Computed values

Formula  Symmetry  Theory  Unit-cell volume [Å³]  Number of formula units Z
Al₇P₄As₂Sb  Cm  SevenNet-l3i5 (machine-learned potential)  636.0  2